DFT results

We ran r²SCAN on BaCu2Sn2 (I4/mmm) and found that its total magnetic moment per atom is 0.0 μB/atom.